Calculated properties

| Formula | Symmetry | System | Functional | Remark | Result |
|---|---|---|---|---|---|
| LaV2Ir2 | I4/mmm, No. 139 | - | r2SCAN | - | V NQCC (absolute value) 1.93 MHz; V NQR frequency ν_NQR (highest line) 0.414 MHz |
| LaYBi2 | R-3m, No. 166 | - | r2SCAN+rVV10 | - | lightness (L*) 69; CIELAB a* 1; CIE 1976 b* coordinate -1; chroma in the CIE L*a*b* colour space 1 |
| Mn15O20Br6 | Fm-3m, No. 225 | - | r2SCAN+U | - | electric field gradient V_zz at Br -3.47 ×10²¹ V/m²; bromine electric field gradient (EFG) asymmetry parameter 0.00; Br NQCC (absolute value) 25.9 MHz; Br NQR frequency ν_NQR (highest line) 12.9 MHz |
| cubic Zn2Ti3O8 | - | interstitial H (H_{i}) | r2SCAN with HSE06 band edges | further charges may be stable | no-phonon line energy for hole trapping by the defect in charge state 0 3.86 eV; E_rel (h⁺ capture at q = 0) 0.77 eV; avg. phonon energy (h⁺ capture at q = 0) 75 meV; lower-bound Huang-Rhys factor for capture of a hole by the defect with charge 0 10.2; classical hole capture barrier (q = 0) 3.11 eV; photoluminescence peak energy for radiative recombination of a valence-band hole with the defect in charge state 0 3.09 eV |